Calculated properties

| compound | symmetry | functional | enthalpy of formation [eV per atom] |
|---|---|---|---|
| CdSrO₂ | #166 | r2SCAN | -2.11 |